First-principles data

AgIrSc₂ in No. 225 by DFT-PBE -> theoretical band gap 0.00 eV
SrGaSnH in P3m1 by HSE06@PBE -> theoretical band gap 0.92 eV